## Ca4Mg3Al [P4/mmm, tetragonal]
DFT-r2SCAN results
electric field gradient Vzz at Al: -0.67 ×10²¹ V/m²
quadrupole asymmetry parameter for aluminum: 0.00
unsigned quadrupole coupling constant (QCC) of Al: 2.37 MHz
highest zero-field quadrupole resonance frequency of the Al nuclei: 0.712 MHz

## OsTlOCl4 [C2/m], +3% biaxial strain in the (100) plane
SCAN+rVV10 results
average DOS within approximately ±0.2 eV of the Fermi level: 0.523 states/eV per atom

## MgTa3Os4 [I4/mmm, tetragonal]
DFT-r2SCAN results
equilibrium crystal shape (ECS) elongation: 1
flatness of the Wulff polyhedron: 1
weighted surface energy of the Wulff shape: 2.78 J m⁻²
formation energy of a 5 nm nanoparticle: -0.060 eV/atom
equilibrium crystal shape (ECS) sphericity Ψ: 0.94

## PtCu2Au3 [C2/m, monoclinic]
DFT-r2SCAN results
Pt 5d orbital occupancy per atom: 9.2
mean energy of the filled platinum 5d states measured from the Fermi level: -2.93 eV
Cu 3d orbital occupancy per atom: 9.8
mean energy of the filled copper 3d states measured from the Fermi level: -2.44 eV
Au 5d orbital occupancy per atom: 9.7
mean energy of the filled gold 5d states measured from the Fermi level: -4.45 eV

## Mg2AgIn [I4/mmm]
DFT-r2SCAN results
average net Bader charge per Mg atom: 1.51 e
average net Bader charge per Ag atom: -1.44 e
average net Bader charge per In atom: -1.58 e

## FeCoPI [Pmm2, orthorhombic]
r2SCAN+rVV10 results
formation energy per atom: 0.10 eV/atom

## AgMg4(AsO4)3 [I-42d, tetragonal]
DFT-r2SCAN results
bulk modulus B: 126 GPa

## Ba4SnS5 [I4, tetragonal]
r2SCAN+rVV10 results
mn* parallel to the (001) plane: 0.39 m₀
electron effective mass me* along the c direction: 1.0 m₀

## Na5Pr4Ge4O16F [I-4, tetragonal]
DFT-r2SCAN results
average net Bader charge per Na atom: 0.89 e
average net Bader charge per Pr atom: 2.27 e
average net Bader charge per Ge atom: 2.39 e
average net Bader charge per O atom: -1.39 e
average net Bader charge per F atom: -0.85 e

## WPd3Cu2 [P4/mmm], -2% biaxial strain in the (001) plane
HSE03 results
average DOS within approximately ±0.2 eV of the Fermi level: 0.443 states/eV per atom

## Hf4AgIn [Cmmm, orthorhombic]
DFT-r2SCAN results
In 5p orbital occupancy per atom: 2.6
mean energy of the filled indium 5p states measured from the Fermi level: -2.67 eV

## K3ZnCl5 [I4/mcm, tetragonal]
r2SCAN+rVV10 shifted to the HSE06 gap results
direct absorption onset at α = 1 μm⁻¹: 5.89 eV
calculated offset of the absorption onset above the band gap: 0.19 eV
direct absorption onset at α = 10 μm⁻¹: 6.82 eV
589 nm absorption coefficient due to k-conserving transitions: 0.00 per μm
ideal solar cell efficiency for a 0.5 μm thick absorber with direct absorption only: 0.0 %

## CaMoNiP2 [I-4m2, tetragonal]
DFT-r2SCAN results
formation energy per atom: -0.81 eV/atom

## CaH2P2O7 [C2/c, monoclinic]
DFT-r2SCAN results
elastic modulus c46: 10.5 GPa

## In2TiCl6 [C2/m, monoclinic]
rVV10 results
remark: without LO-TO splitting
maximum zone-center phonon frequency (no LO-TO splitting): 315 1/cm

## (1 0 0)-oriented ordered AlP0.5As0.5 surface [Pca21, orthorhombic], 10.2 Å thick film
DFT-PBEsol results
surface energy γ: 0.70 J m⁻²

## La6RhSe5 [C2/m]
r2SCAN+rVV10 results
resistivity–mean free path product along the worst axis: 39.1 ×10⁻¹⁶ Ω m²

## ordered Mg0.4Cd0.6S [R3m, rhombohedral], (0001) biaxial strain, ε = +0.75%
AM05 results
total energy per atom referenced to zero strain: 0.860 meV per atom
average in-plane normal stress (+ tensile, − compressive): 0.735 GPa

## Ni2Fe3V(PO4)6 [R3, rhombohedral]
DFT-HSE06 results
calculated electronic band gap: 2.58 eV

## Hf3WN6 [Cmc21, orthorhombic]
an optimally tuned hybrid (PBE-based, with a spin-orbit correction) results
calculated difference between the minimum direct gap and the fundamental gap with the optimally tuned hybrid functional: 0.33 eV

## Ni2O3 [C2/m]
r2SCAN+U results
remark: the magnetic order is undecided
maximum local magnetic moment: 1.67 μ_B
magnetisation μ0M: 0.00 T
energy change from FM to the most stable non-FM ordering: -55.5 meV per magnetic atom

## Rb2AgPbF6 [I4/m, tetragonal]
DFT-r2SCAN results
density of states at the Fermi level with spin-orbit coupling: 0.16 per eV per atom

## SrYAuSe3 [P21/m, monoclinic], hole-type charge carriers
HSE06 + spin-orbit coupling results
Seebeck coefficient S at T = 600 K and doping concentration 1e+18 cm⁻³: 588 uV/K
Seebeck coefficient S at T = 600 K and doping concentration 1e+19 cm⁻³: 390 uV/K
Seebeck coefficient S at T = 600 K and doping concentration 1e+20 cm⁻³: 199 uV/K
Seebeck coefficient S at T = 600 K and doping concentration 1e+21 cm⁻³: 30 uV/K

## Sc2ZrMoO8 [Cmmm, orthorhombic]
DFT-r2SCAN results
volume per atom: 12.0 A^3/atom

## RuP3 [P-1, triclinic], H_i center, under the most favorable growth conditions for the defect
r2SCAN with HSE06 band edges results
charge-state +1 formation energy (EF at the VB maximum): 0.47 eV
charge-state -1 formation energy (EF at the VB maximum): 3.84 eV
charge-state -2 formation energy (EF at the VB maximum): 6.07 eV

## Tl6WO12 [R-3, rhombohedral]
PET-OMAD-S (machine-learned potential) results
volume per atom: 13.6 A^3/atom

## SiSSe [Ima2], -1% biaxial strain in the (010) plane
rVV10 results
remark: doubtful: it relaxed to a cell whose proportions differ from the given one's by over 8%
total energy per atom referenced to zero strain: 0.828 meV per atom
average in-plane normal stress (+ tensile, − compressive): -0.500 GPa

## Na2Al2SnS6 [C2/m, monoclinic]
DFT-r2SCAN results
hole effective mass along the a axis: 0.41 m₀
hole effective mass along b: 0.61 m₀
hole effective mass mh* normal to the (001) plane: 24 m₀

## Hf3Rh2Sn3 [P-62m, hexagonal]
DFT-r2SCAN results
density of states at the Fermi level with spin-orbit coupling: 0.47 per eV per atom

## perovskite LaPdO3
DFT-r2SCAN results
L* value: 66
CIELAB a*: 2
b* coordinate in CIELAB colour space: 17
chroma (C*ab): 17

## Ca2NiIn8 [P4/mmm, tetragonal]
DFT-r2SCAN results
Ni 3d orbital occupancy per atom: 8.9
mean energy of the filled nickel 3d states measured from the Fermi level: -1.88 eV
In 5s orbital occupancy per atom: 1.2
mean energy of the filled indium 5s states measured from the Fermi level: -5.38 eV
In 5p orbital occupancy per atom: 2.2
mean energy of the filled indium 5p states measured from the Fermi level: -3.01 eV

## D022 VPd3 [I4/mmm, tetragonal], neutral Vac_V center, μ_V at the V-rich limit
DFT-r2SCAN results
formation energy before relaxation: 2.48 eV
change in total magnetization: 1.6 μ_B